DFT results

formula	symmetry	functional	shear modulus [GPa]	Young's modulus [GPa]
BaWO3	Pm-3m	r2SCAN	95.1	246